First-principles data

## In2EuP2 [P6_3/mmc], (10-11)-oriented surface, a half layer of EuIn2 termination above In
r2SCAN+rVV10 results
average surface stress (f_xx + f_yy)/2 (positive in tension): 0.6 N/m